Calculated properties

When tetragonal Al$_2$Ir$_2$CoCrV$_2$ (P-4m2) is calculated with r2SCAN+SOC, the MCA constant is -2.15 MJ/m³, the magnetic anisotropy ΔE is -0.35 meV per magnetic atom and the spin part of the magnetisation is 0.11 T. We ran r2SCAN with HSE06 band edges on a Mg substitutional on Al in orthorhombic Al$_2$GeO$_4$F$_2$ (Pnma) (remark: further charges may be stable) and found that its no. of unpaired e⁻ (charge 0) is 1 and its no. of unpaired e⁻ (charge -1) is 0.00. We ran LDA on orthorhombic AlGa$_3$BP$_5$ (Imm2) (in the Ga$_3$AlBAs$_5$ lattice) and found that its computed lowest direct band-gap energy E$_{dir}$ is 0.774 eV. We ran r2SCAN+SOC on free holes in orthorhombic Cs$_2$CO$_3$ (Pnma) (remark: The holes are so heavy that they may hop rather than move in bands, which the calculation assumes) and found that its max. power factor/τ (T = 300 K) is 5.4 ×10¹⁰ W/(m K² s), its max. power factor/τ (T = 600 K) is 4.2 ×10¹⁰ W/(m K² s) and its max. power factor/τ (T = 900 K) is 3.1 ×10¹⁰ W/(m K² s). When tetragonal Co$_8$LaSi$_5$ (I4/mcm) is calculated with r²SCAN, the formation energy is -0.41 eV atom⁻¹. We ran r2SCAN+rVV10 on monoclinic C$_{14}$H$_{10}$CdO$_6$ (P2/c) and found that its number of 2p electrons per oxygen atom in filled states is 4.8 and its normalized first moment of the occupied O 2p projected density of states about the VBM is -3.90 eV. We ran r2SCAN+rVV10 on TiI₃Br (P2₁/m, no. 11) and found that its abs(C$_Q$) for Br is 84.6 MHz and its highest ν$_{NQR}$(Br) is 42.3 MHz. When triclinic CuS$_6$Br$_2$ (P-1) is calculated with HSE06, the computed E$_g$ (direct) is 1.55 eV. When orthorhombic Ca$_2$PF (Pmmn) (+3% equibiaxial strain in (001)) is calculated with HSE06, the computed bandgap is 2.09 eV. We ran r2SCAN+rVV10 shifted to the HSE06 gap on monoclinic BiAgCaSe$_3$ (P2$_1$/m) and found that its computed offset of the absorption onset above the band gap is 0.39 eV, its optical absorption edge at 10 μm⁻¹ (direct transitions only) is 2.57 eV, its direct-transition absorption coefficient α(589 nm) is 1.2 per μm and its ideal solar conversion efficiency of a 0.5 micron thick PV cell without phonon-assisted absorption is 17.6 %. We ran r2SCAN+U on triclinic NiZnF$_4$ (P-1) and found that its m$_e$* (14° from [111]) is 0.65 m0, its electron effective mass at 22° from the normal to the ab plane is 0.67 m0 and its m$_e$* (22° from [1−10]) is 0.78 m0. We ran vdW-DF-cx on a (10-10)-oriented surface of hexagonal Zn$_3$Ni$_2$IrLa$_3$ (P-62m) (d$_{slab}$ = 18.5 Å) (remark: doubtful: it includes the strain energy of another functional's geometry) and found that its surface energy σ is 1.60 J m⁻².